First-principles data

formula	symmetry	method	remark	bulk over shear modulus	longitudinal sound speed [km/s]	transverse sound speed [km/s]	mean sound speed [km/s]	Debye temperature [K]	minimum lattice thermal conductivity [W/(m K)]
HfZrS	P3m1	r²SCAN	metallic, and in good metals electrons carry most of the heat	2.20	5.04	2.68	2.99	329	0.79
Y6AgIn5	Cmmm	r²SCAN	metallic, and in good metals electrons carry most of the heat	2.34	3.96	2.06	2.31	232	0.51